Simulation summary

According to r²SCAN+U, rhombohedral VRbCs$_{2}$F$_{6}$ (No. 166) has an E$_{form}$ of -3.17 eV atom⁻¹. At the RPBE level, tetragonal Li$_{2}$B$_{4}$O$_{7}$ (No. 110) (remark: it relaxed far from the starting structure) shows an E$_{form}$ of -2.30 eV atom⁻¹. As measured, it has a formation enthalpy of -3374.4 kJ/mol (tetragonal, 298 K). According to r²SCAN+SOC, tetragonal InY$_{4}$S$_{3}$ (No. 139) has an E$_{form}$ of -1.83 eV atom⁻¹. According to DFT-r2SCAN, tetragonal InCo$_{2}$Ti$_{2}$ (No. 127) has an E$_{form}$ of -0.26 eV atom⁻¹. According to DFT-PBEsol, tetragonal CuYOSe (No. 129) has an E$_{form}$ of -2.05 eV atom⁻¹. At the r²SCAN+U level, orthorhombic CrAlO$_{4}$ (No. 65) shows an E$_{form}$ of -2.35 eV atom⁻¹. At the DFT-r2SCAN level, orthorhombic AlY$_{5}$ (No. 65) shows an E$_{form}$ of -0.08 eV atom⁻¹. At the DFT (LDA) level, Zr3S4Te2 (P3m1) (remark: doubtful: it includes the strain energy of another functional's geometry) shows an E$_{form}$ of -1.40 eV atom⁻¹. At the DFT (LDA) level, β-TaNO (remark: doubtful: it includes the strain energy of another functional's geometry) shows an E$_{form}$ of -2.34 eV atom⁻¹. At the DFT-HSE06 level, orthorhombic Ga$_{4}$Bi$_{2}$O$_{9}$ (No. 55) shows an E$_{form}$ of -1.70 eV atom⁻¹. According to DFT-r2SCAN, Mn2SnS4 (Imma) has an E$_{form}$ of -0.84 eV atom⁻¹. According to r²SCAN+rVV10, corrected for spin-orbit coupling, rhombohedral BiFeO3 (R3c) has an E$_{form}$ of -1.45 eV atom⁻¹. According to DFT-r2SCAN, monoclinic Cs$_{2}$KMnC$_{6}$N$_{6}$ (No. 14) has an E$_{form}$ of -0.21 eV atom⁻¹. According to r²SCAN+D3(BJ)-ATM, rhombohedral Al$_{2}$Ga$_{2}$Sc$_{3}$N$_{7}$ (No. 160) has an E$_{form}$ of -1.40 eV atom⁻¹. According to r²SCAN+rVV10, monoclinic Sc$_{3}$Ho$_{2}$Se$_{6}$ (No. 12) has an E$_{form}$ of -2.03 eV atom⁻¹. At the DFT-r2SCAN level, orthorhombic ordered Hf$_{0.5}$Ti$_{0.5}$CrMn (No. 44) shows an E$_{form}$ of -0.02 eV atom⁻¹. At the SevenNet-0 (machine-learned potential) level, monoclinic ordered La$_{2}$GaSi$_{2.5}$Ge$_{0.5}$ (No. 5) shows an E$_{form}$ of -0.72 eV atom⁻¹. According to DFT-r2SCAN, ScHf2N3 (Immm) (remark: doubtful: two programs disagree under PBEsol) has an E$_{form}$ of -2.05 eV atom⁻¹. At the r²SCAN+rVV10 level, Zn2AlO2N (Cmc21) shows an E$_{form}$ of -1.73 eV atom⁻¹. According to MACE-MPA-0 (machine-learned potential), tetragonal InZn$_{3}$Ca (No. 107) has an E$_{form}$ of -0.22 eV atom⁻¹. According to MS-PBEl, tetragonal WTiNa$_{2}$N$_{4}$ (No. 82) has an E$_{form}$ of -0.71 eV atom⁻¹. According to DFT-r2SCAN, monoclinic RuCo$_{2}$Sc$_{8}$ (No. 12) has an E$_{form}$ of -0.13 eV atom⁻¹. According to HSE06+D3, rhombohedral ScBiTe$_{3}$ (No. 160) has an E$_{form}$ of -0.83 eV atom⁻¹. At the DFT (LDA) level, monoclinic SnInIBr$_{2}$ (No. 12) (remark: doubtful: it includes the strain energy of another functional's geometry) shows an E$_{form}$ of -0.82 eV atom⁻¹.